Calculated properties

| Crystal | experiment | Method | Remark | Result |
|---|---|---|---|---|
| TiSi$_{2}$(111) [Fddd] on top of cubic BaO(100) | - | r2SCAN+rVV10 with HSE06 band edges | this method failed a lab check: a barrier's change between two metals on one substrate | φ$_{Bn}$ 0.448 eV; φ$_{Bp}$ 2.78 eV |
| face-centered cubic Al(111) on top of tetragonal ZnF$_{2}$(101) | - | r2SCAN+rVV10 with HSE06 band edges | this method failed a lab check: a barrier's change between two metals on one substrate | φ$_{Bn}$ 1.32 eV; φ$_{Bp}$ 4.83 eV |
| Ti$_{3}$Ir/diamond(110) Schottky junction | - | r2SCAN with HSE06 band edges | this method failed its lab check | φ$_{Bn}$ 4.20 eV; φ$_{Bp}$ 1.10 eV |
| tetragonal Ta$_{3}$B$_{2}$(100) on top of SiO$_{2}$(001) [P4$_{1}$2$_{1}$2], lattice match 2 | - | r2SCAN+rVV10 with HSE06 band edges | this method failed a lab check: a barrier's change between two metals on one substrate | φ$_{Bn}$ 3.19 eV; φ$_{Bp}$ 4.37 eV |
| hexagonal Co(0001) on top of trigonal Ge$_{2}$Sb$_{2}$Te$_{5}$(0001) | - | r2SCAN+rVV10 with HSE06 band edges | this method failed a lab check: a barrier's change between two metals on one substrate | φ$_{Bn}$ -0.104 eV; φ$_{Bp}$ 0.437 eV |
| Im-3m Nb(110) on I23 Bi12GeO20(110) | - | r2SCAN+rVV10 with HSE06 band edges | this method failed a lab check: a barrier's change between two metals on one substrate | φ$_{Bn}$ 0.837 eV; φ$_{Bp}$ 2.53 eV |
| cubic TmMg(110) on top of trigonal Ge$_{2}$Sb$_{2}$Te$_{5}$(0001) | - | r2SCAN+rVV10 with HSE06 band edges | this method failed a lab check: a barrier's change between two metals on one substrate; 4f levels left out | φ$_{Bn}$ -0.00976 eV; φ$_{Bp}$ 0.343 eV |
| TiB2 on InGaAs2(001) | - | r2SCAN with HSE06 band edges | this method failed a lab check: a barrier's change between two contacts on one III–V crystal; this method failed a lab check: a barrier's change between two nitrides or other such compounds on Si or Ge | φ$_{Bn}$ -0.08 eV; φ$_{Bp}$ 0.60 eV |
| Fm-3m Pt(111) on P-3m1 CaMg2Bi2(0001) | - | r2SCAN+rVV10 with HSE06 band edges | this method failed a lab check: a barrier's change between two metals on one substrate | φ$_{Bn}$ 0.684 eV |
| face-centered cubic Pd(110) on top of cubic perovskite RbGeI$_{3}$(110) | - | r2SCAN+rVV10 with HSE06 band edges | this method failed a lab check: a barrier's change between two metals on one substrate | φ$_{Bn}$ 1.06 eV; φ$_{Bp}$ -0.70 eV |
| ScPt$_{3}$/AlGaN$_{2}$(0001) Schottky junction | - | r2SCAN with HSE06 band edges | this method failed its lab check | φ$_{Bn}$ 2.64 eV; φ$_{Bp}$ 1.55 eV |
| ζ-Fe2N-type W$_{2}$C(010) on top of tetragonal TeO$_{2}$(100) | - | r2SCAN+rVV10 with HSE06 band edges | this method failed a lab check: a barrier's change between two metals on one substrate | φ$_{Bn}$ 1.97 eV; φ$_{Bp}$ 2.16 eV |
| LaSi on AlSb(001) | - | r2SCAN with HSE06 band edges | this method failed a lab check: a barrier's change between two contacts on one III–V crystal; this method failed a lab check: a barrier's change between two nitrides or other such compounds on Si or Ge | φ$_{Bn}$ 0.659 eV; φ$_{Bp}$ 0.912 eV |
| Bi(0001) on LiNbO3(11−20) (lithium niobate structure) | - | r2SCAN+rVV10 with HSE06 band edges | - | φ$_{Bn}$ 1.13 eV |
| CuAu-I-type MnPt(110) on top of cubic CdTe(110) | - | r2SCAN+rVV10 with HSE06 band edges | this method failed a lab check: a barrier's change between two metals on one substrate | φ$_{Bn}$ -0.0311 eV; φ$_{Bp}$ 1.32 eV |
| NbCr2 on InAlAs2(110) | - | r2SCAN with HSE06 band edges | this method failed its lab check | φ$_{Bn}$ 0.56 eV; φ$_{Bp}$ 0.80 eV |
| fcc Cu(111) on top of α-CaF$_{2}$(111) | - | r2SCAN+rVV10 with HSE06 band edges | this method failed a lab check: a barrier's change between two metals on one substrate | φ$_{Bn}$ 3.88 eV; φ$_{Bp}$ 5.61 eV |
| cementite-type Cr$_{3}$C(010) on top of trigonal La$_{2}$O$_{3}$(0001) | - | r2SCAN+rVV10 with HSE06 band edges | this method failed a lab check: a barrier's change between two metals on one substrate | φ$_{Bn}$ 1.35 eV; φ$_{Bp}$ 3.92 eV |
| VSe$_{2}$/h-BN monolayer junction | - | r2SCAN+rVV10 with HSE06 band edges | - | φ$_{Bn}$ 4.043 eV; φ$_{Bp}$ 1.578 eV |
| Ta$_{5}$Si$_{3}$/Si(111) Schottky junction, with interfacial F | - | r2SCAN with HSE06 band edges | this method failed its lab check | φ$_{Bn}$ 0.49 eV; φ$_{Bp}$ 0.63 eV |
| amorphous Sc0.9Si0.1O1.55 on SiGe3 | - | r2SCAN with hybrid band edges | a learned potential made the glass; this method failed its lab check | conduction-edge offset (Sc$_{0.9}$Si$_{0.1}$O$_{1.55}$ minus SiGe$_{3}$) 2.644 eV; valence-edge offset (barrier for holes from SiGe$_{3}$ into Sc$_{0.9}$Si$_{0.1}$O$_{1.55}$) 2.704 eV |
| Rh(111)/TiS$_{3}$ monolayer junction | - | r2SCAN+rVV10 with HSE06 band edges | the sheet didn't stay whole; this method failed a lab check: a barrier's change between two contacts, against spectra | φ$_{Bn}$ 0.202 eV; φ$_{Bp}$ 0.913 eV |
| VNi$_{2}$Ga/AlGaSb$_{2}$(001) Schottky junction | - | r2SCAN with HSE06 band edges | this method failed its lab check | φ$_{Bn}$ 0.50 eV; φ$_{Bp}$ 0.34 eV |
| Au$_{2}$Bi/GaN(000$\bar{1}$) Schottky junction | - | r2SCAN with HSE06 band edges | this method failed its lab check | φ$_{Bn}$ 1.27 eV; φ$_{Bp}$ 1.88 eV |
| Cu/AlGaN$_{2}$(000$\bar{1}$) Schottky junction | - | r2SCAN with HSE06 band edges | this method failed its lab check | φ$_{Bn}$ 3.16 eV; φ$_{Bp}$ 1.02 eV |
| bct In(101) on top of cubic BAs(111)B | - | r2SCAN+rVV10 with HSE06 band edges | this method failed a lab check: a barrier's change between two metals on one substrate | φ$_{Bn}$ 1.53 eV; φ$_{Bp}$ 0.229 eV |
| MgSiN$_{2}$(100) covered by Ag(001) | - | r2SCAN+rVV10 with HSE06 band edges | - | φ$_{Bn}$ 3.38 eV |
| orthorhombic NiSi(001) on top of trigonal Cs$_{2}$PtC$_{2}$(10$\bar{1}$0) | - | r2SCAN+rVV10 with HSE06 band edges | this method failed a lab check: a barrier's change between two metals on one substrate | φ$_{Bn}$ 1.22 eV; φ$_{Bp}$ 0.30 eV |
| P63/mmc Lu(10-11) on Fm-3m BaSe(100) | - | r2SCAN+rVV10 with HSE06 band edges | this method failed a lab check: a barrier's change between two metals on one substrate | φ$_{Bn}$ 0.11 eV; φ$_{Bp}$ 2.55 eV |
| GdSi$_{2}$/Si(100) Schottky junction | GdSi2 on Si: Schottky barrier for electrons = 0.37 eV (n-type Si, polycrystalline metal, I-V), Schottky barrier for holes = 0.71 eV (p-type) | r2SCAN with HSE06 band edges | 4f levels left out | φ$_{Bn}$ 0.43 eV; φ$_{Bp}$ 0.69 eV |
| Cu3Au-type NbIr$_{3}$(100) on top of cubic BaZrO$_{3}$(100) | - | r2SCAN+rVV10 with HSE06 band edges | this method failed a lab check: a barrier's change between two metals on one substrate | φ$_{Bn}$ 1.19 eV; φ$_{Bp}$ 3.49 eV |
| ScNi/Si(111) Schottky junction | - | r2SCAN with HSE06 band edges | this method failed its lab check | φ$_{Bn}$ 0.18 eV; φ$_{Bp}$ 0.94 eV |